Computed values

With r2SCAN+rVV10 with HSE06 band edges, we obtain for an As-on-In antisite defect (As$_{In}$) in zinc-blende indium arsenide in F-43m, cubic (remark: further charges may be stable) a unpaired electrons (charge +2) of 0.00 and a unpaired electrons (charge +1) of 1.
Calculations on a Sb substitutional on Ge (Sb$_{Ge}$) in BaSi2-type barium digermanide (site 4c at 0.42 0.25 0.59) with r2SCAN with HSE06 band edges yield a unpaired electrons (charge +1) of 0.00 and a unpaired electrons (charge 0) of 1.